First-principles data

Compound	Symmetry	Functional	Remark	Total magnetic moment [μB per formula unit]
MnBr$_{2}$Cl	Pnna	r²SCAN+U+rVV10	-	4.0
MnFeNi$_{4}$Ga$_{2}$	P4/mmm	PBEsol+SOC	-	7.58
Mn(PO$_{4}$)F	P-1	r²SCAN+U	-	3.00
SrMg$_{3}$In	P4/nmm	r2SCAN meta-GGA	-	0.00
lithium zinc thiophosphate (LiZnPS$_{4}$)	I-4	optB86b-vdW	-	0.00
LiAg$_{24}$Sr$_{7}$F$_{48}$	Cmm2	r2SCAN meta-GGA	-	1.00
BaSrI$_{4}$	Pmc2$_{1}$	r²SCAN+rVV10	-	0.00
In$_{3}$AlO$_{6}$	R-3	HSE06 hybrid DFT	-	0.00
BaLaSbTe	R3m	HSE06 hybrid DFT	-	0.00
MgRhAl$_{2}$	P4$_{2}$/mnm	DFT (PBE)	-	0.00
ZrNi$_{3}$Si$_{2}$	P6/mmm	r2SCAN meta-GGA	-	1.74
CaMgAgEu	F-43m	SOGGA	not the ground state	7.19